formula, symmetry, lab value, theory, formation energy [eV per atom]
In3 Ir2 Zr3, P-62m, -, SevenNet-l3i5 (machine-learned potential), -0.6
SrSeO4 (strontium selenate), I41/a, "SrSeO4 (P21/c): formation enthalpy -1.9912 eV/atom (single crystal, 298.15 K, derived via ionic enthalpies, possible systematic error, solution calorimetry and solubility)", r2SCAN, -1.8
H6 In1 Y1, R-3m, -, GAM, 0.4
Pt1 S1 Si1, Pca21, -, PBEsol, -0.8